Computed values

r²SCAN with HSE06 band edges gives Mo in an interstitial position in trigonal yttrium oxyfluoride (remark: further charges may be stable) an E$_{ZPL}$ (hole capture, initial charge +1) of 4.01 eV, a reorganization energy for hole capture by the q = +1 defect of 1.23 eV, a mean energy of the phonons coupled to hole capture by a centre of charge +1 of 48 meV, a lower bound on the HR factor for hole capture at charge +1 of 25.6, a classical hole capture barrier (q = +1) of 1.57 eV and an emission peak energy for radiative hole capture in charge state +1 of 2.78 eV.
r²SCAN with HSE06 band edges gives a Sn atom occupying a Ga lattice site in Ba$_4$Ga$_2$O$_7$ (barium gallium oxide) (space group P2$_1$/c) (4e (0.07, 0.07, 0.2)) (remark: further charges may be stable) an E$_{ZPL}$ (hole capture, initial charge -1) of 3.14 eV, a reorganization energy for hole capture by the q = -1 defect of 1.20 eV, a mean energy of the phonons coupled to hole capture by a centre of charge -1 of 44 meV, a lower bound on the HR factor for hole capture at charge -1 of 27.3, a classical hole capture barrier (q = -1) of 0.78 eV and an emission peak energy for radiative hole capture in charge state -1 of 1.94 eV.
r²SCAN with HSE06 band edges gives a Ga-site vacancy in ordered Ga$_{0.25}$Al$_{1.75}$O$_3$ (space group R-3) a zero-phonon line for electron capture in charge state -2 of 4.04 eV, a relaxation energy for electron capture in charge state -2 of 1.48 eV, a mean phonon energy of the q → q − 1 electron-capture transition with q = -2 of 81 meV, a lower limit of the Huang-Rhys parameter for electron capture at q = -2 of 18.3, a classical energy barrier to non-radiative electron capture by the defect in charge state -2 of 1.11 eV and an E$_{em}$ (radiative e⁻ capture, initial charge -2) of 2.56 eV.
r²SCAN with HSE06 band edges gives a Mn atom occupying a Sc lattice site in YScO$_2$Se (space group P2$_1$/m) a zero-phonon line for electron capture in charge state 0 of 2.08 eV, a relaxation energy for electron capture in charge state 0 of 1.53 eV, a mean phonon energy of the q → q − 1 electron-capture transition with q = 0 of 55 meV, a lower limit of the Huang-Rhys parameter for electron capture at q = 0 of 27.7 and a classical energy barrier to non-radiative electron capture by the defect in charge state 0 of 0.05 eV.
r²SCAN+rVV10 with HSE06 band edges predicts that a Bi-site vacancy in Bi$_4$SiSe$_7$ (space group P-3m1) (Wyckoff position 2d (1/3, 2/3, 0.15)) (remark: further charges may be stable; By its imaginary polar vibration the perfect crystal would distort at 0 K, and these numbers are for the undistorted form) has a zero-phonon line for electron capture in charge state +1 of 0.49 eV.
r²SCAN with HSE06 band edges predicts that a Rb-on-Sm antisite defect in beta-RbSmMo$_2$O$_8$ (remark: further charges may be stable) has a zero-phonon line for electron capture in charge state -1 of 2.74 eV, a relaxation energy for electron capture in charge state -1 of 1.49 eV, a mean phonon energy of the q → q − 1 electron-capture transition with q = -1 of 59 meV, a lower limit of the Huang-Rhys parameter for electron capture at q = -1 of 25.2, a classical energy barrier to non-radiative electron capture by the defect in charge state -1 of 0.27 eV and an E$_{em}$ (radiative e⁻ capture, initial charge -1) of 1.26 eV.
r²SCAN with HSE06 band edges predicts that an O-site vacancy in DyMoO$_4$Cl (space group C2/m) (4i position, fractional coordinates 0.46, 0, 0.2) (remark: further charges may be stable) has an E$_{ZPL}$ (hole capture, initial charge +1) of 2.40 eV, a reorganization energy for hole capture by the q = +1 defect of 1.23 eV, a mean energy of the phonons coupled to hole capture by a centre of charge +1 of 64 meV, a lower bound on the HR factor for hole capture at charge +1 of 19.1, a classical hole capture barrier (q = +1) of 0.28 eV and an emission peak energy for radiative hole capture in charge state +1 of 1.17 eV.
r²SCAN+rVV10 with HSE06 band edges predicts that a Cr atom occupying a Mo lattice site in α-molybdenum trioxide has an E$_{ZPL}$ (hole capture, initial charge -1) of 2.37 eV, a reorganization energy for hole capture by the q = -1 defect of 0.87 eV, a mean energy of the phonons coupled to hole capture by a centre of charge -1 of 76 meV, a lower bound on the HR factor for hole capture at charge -1 of 11.5, a classical hole capture barrier (q = -1) of 0.64 eV and an emission peak energy for radiative hole capture in charge state -1 of 1.49 eV.
r²SCAN with HSE06 band edges predicts that a C atom occupying an O lattice site in BaAl$_4$O$_7$ (barium aluminum oxide) (space group Pnma) (8d: 0.19, 0.53, 0.15) has a zero-phonon line for electron capture in charge state +4 of 3.18 eV, a relaxation energy for electron capture in charge state +4 of 2.12 eV and a mean phonon energy of the q → q − 1 electron-capture transition with q = +4 of 92 meV.
r²SCAN with HSE06 band edges gives a Pd-on-Na antisite defect in Na$_2$PdO$_2$ (sodium palladium oxide) (space group Immm) an E$_{ZPL}$ (hole capture, initial charge -1) of 1.77 eV, a reorganization energy for hole capture by the q = -1 defect of 0.37 eV, a mean energy of the phonons coupled to hole capture by a centre of charge -1 of 38 meV and an emission peak energy for radiative hole capture in charge state -1 of 1.40 eV.
r²SCAN with HSE06 band edges predicts that a Sb atom occupying a Ge lattice site in Ca$_2$GeO$_4$ (calcium orthogermanate) (space group Pnma) has an E$_{ZPL}$ (hole capture, initial charge 0) of 3.41 eV, a reorganization energy for hole capture by the q = 0 defect of 1.67 eV, a mean energy of the phonons coupled to hole capture by a centre of charge 0 of 54 meV, a lower bound on the HR factor for hole capture at charge 0 of 30.8 and an emission peak energy for radiative hole capture in charge state 0 of 1.73 eV.
r²SCAN with HSE06 band edges gives a Li-on-Te antisite defect in LiVO$_2$(TeO$_3$) (space group P2$_1$2$_1$2$_1$) an E$_{ZPL}$ (hole capture, initial charge 0) of 2.08 eV and a reorganization energy for hole capture by the q = 0 defect of 2.11 eV.
r²SCAN with HSE06 band edges gives a Fe atom occupying an As lattice site in cristobalite-type boron arsenate (space group I-4) (remark: further charges may be stable) a zero-phonon line for electron capture in charge state 0 of 3.68 eV, a relaxation energy for electron capture in charge state 0 of 1.03 eV, a mean phonon energy of the q → q − 1 electron-capture transition with q = 0 of 106 meV, a lower limit of the Huang-Rhys parameter for electron capture at q = 0 of 9.7, a classical energy barrier to non-radiative electron capture by the defect in charge state 0 of 1.70 eV and an E$_{em}$ (radiative e⁻ capture, initial charge 0) of 2.65 eV.
DD-RSH-CAM gives the Lu self-interstitial in BaLu$_2$O$_4$ (barium lutetium oxide) (space group Pnma) (remark: further charges may be stable) an E$_{ZPL}$ (hole capture, initial charge +2) of 5.34 eV, a reorganization energy for hole capture by the q = +2 defect of 0.60 eV, a mean energy of the phonons coupled to hole capture by a centre of charge +2 of 54 meV, a lower bound on the HR factor for hole capture at charge +2 of 11.1, a classical hole capture barrier (q = +2) of 9.33 eV and an emission peak energy for radiative hole capture in charge state +2 of 4.74 eV.
r²SCAN with HSE06 band edges gives Ta vacancy in BiTaO4 (space group Pnna) a zero-phonon line for electron capture in charge state -2 of 2.80 eV, a relaxation energy for electron capture in charge state -2 of 0.90 eV, a mean phonon energy of the q → q − 1 electron-capture transition with q = -2 of 67 meV, a classical energy barrier to non-radiative electron capture by the defect in charge state -2 of 0.99 eV, an E$_{em}$ (radiative e⁻ capture, initial charge -2) of 1.89 eV and a PL FWHM (300 K, electron capture, initial charge -2) of 0.62 eV.
r²SCAN with HSE06 band edges gives a S-site vacancy in NaLuS$_2$ (sodium lutetium sulfide) (space group R-3m) (remark: further charges may be stable) an E$_{ZPL}$ (hole capture, initial charge +1) of 1.81 eV and a mean energy of the phonons coupled to hole capture by a centre of charge +1 of 22 meV.
r²SCAN with HSE06 band edges predicts that an O atom occupying a P lattice site in GaP (gallium phosphide) has an E$_{ZPL}$ (hole capture, initial charge 0) of 1.20 eV and an emission peak energy for radiative hole capture in charge state 0 of 1.05 eV.
r²SCAN with HSE06 band edges gives a Nb-site vacancy in triclinic bismuth niobate (2i position, fractional coordinates 0.26, 0.67, 0.18) (remark: further charges may be stable) a zero-phonon line for electron capture in charge state -1 of 2.33 eV, a relaxation energy for electron capture in charge state -1 of 1.25 eV, a mean phonon energy of the q → q − 1 electron-capture transition with q = -1 of 96 meV and a PL FWHM (300 K, electron capture, initial charge -1) of 0.84 eV.
r²SCAN with HSE06 band edges gives Be on Al's site in Al2(CN2)3 (space group R-3c) (remark: further charges may be stable) a zero-phonon line for electron capture in charge state 0 of 2.74 eV, a relaxation energy for electron capture in charge state 0 of 0.77 eV, a mean phonon energy of the q → q − 1 electron-capture transition with q = 0 of 83 meV, a classical energy barrier to non-radiative electron capture by the defect in charge state 0 of 1.27 eV, an E$_{em}$ (radiative e⁻ capture, initial charge 0) of 1.98 eV and a PL FWHM (300 K, electron capture, initial charge 0) of 0.62 eV.
r²SCAN+rVV10 with HSE06 band edges predicts that Al vacancy in Ba2CaAl2P4 (space group C2/m) has a zero-phonon line for electron capture in charge state +1 of 0.63 eV and a relaxation energy for electron capture in charge state +1 of 1.37 eV.
DD-RSH-CAM gives a Ta-on-Mg antisite defect in corundum-type Mg$_4$Ta$_2$O$_9$ (space group P-3c1) (Wyckoff position 4d (1/3, 2/3, 0.31)) an E$_{ZPL}$ (hole capture, initial charge +2) of 5.16 eV, a reorganization energy for hole capture by the q = +2 defect of 1.38 eV, a mean energy of the phonons coupled to hole capture by a centre of charge +2 of 80 meV, a lower bound on the HR factor for hole capture at charge +2 of 17.2, a classical hole capture barrier (q = +2) of 2.59 eV and an emission peak energy for radiative hole capture in charge state +2 of 3.78 eV.
HSE06 predicts that Ta in an interstitial position in hexagonal boron nitride has an E$_{ZPL}$ (hole capture, initial charge 0) of 2.98 eV, a reorganization energy for hole capture by the q = 0 defect of 0.49 eV, a mean energy of the phonons coupled to hole capture by a centre of charge 0 of 111 meV, a lower bound on the HR factor for hole capture at charge 0 of 4.4, a classical hole capture barrier (q = 0) of 3.14 eV and an emission peak energy for radiative hole capture in charge state 0 of 2.49 eV.
r²SCAN+rVV10 with HSE06 band edges predicts that a Se-site vacancy in ordered Mg$_{0.25}$Cd$_{0.25}$Zn$_{0.5}$Se (space group I-42m) has an E$_{ZPL}$ (hole capture, initial charge +1) of 1.36 eV, a reorganization energy for hole capture by the q = +1 defect of 1.27 eV, a mean energy of the phonons coupled to hole capture by a centre of charge +1 of 14 meV, a lower bound on the HR factor for hole capture at charge +1 of 93.5 and a classical hole capture barrier (q = +1) of 0.00 eV.
r²SCAN with HSE06 band edges gives a Mn atom occupying a Ba lattice site in Ba$_3$P$_6$O$_6$N$_8$ (space group P-3) (Wyckoff position 2d (1/3, 2/3, 0.11)) (remark: further charges may be stable) an E$_{ZPL}$ (hole capture, initial charge -1) of 4.31 eV, a reorganization energy for hole capture by the q = -1 defect of 0.90 eV, an emission peak energy for radiative hole capture in charge state -1 of 3.41 eV and a PL FWHM (300 K, hole capture, initial charge -1) of 0.61 eV.